DFT results

amorphous Ni-Hf-Al (15 at.% Hf and 14 at.% Al, balance Ni); r2SCAN meta-GGA (remark: a learned potential made the glass; some cells are partly ordered); harmonic heat capacity at 500 K 0.335 J/g·K; harmonic heat capacity at 600 K 0.338 J/g·K
Lu₃YB₄ (Cm); HSE06 hybrid DFT; electronic density of states near the Fermi level (within about 0.4 eV) 0.458 states/eV per atom; Γ-point frequency of the computational cell's topmost phonon branch 922.7 cm^-1; mixing enthalpy with respect to Cmcm YB and Cmcm LuB 1.441 meV per atom